First-principles data

formula	symmetry	system	theory	n(0) (IPA, with SOC)	long-wavelength birefringence in the independent-particle approximation with spin-orbit coupling
PtS₂	P2₁/c, no. 14	gap: HSE06, wavelength: 1550, thickness: 500	PBE with spin-orbit coupling, by independent particles and with the shift to HSE06's gap, at long wavelengths	3.08	0.870